Calculated properties

Ca in 4 nm of Ga24In12N36; HSE06 configuration-coordinate curves, with band edges from PBE+U shifted to HSE06; capture barrier for electrons: 0.606 eV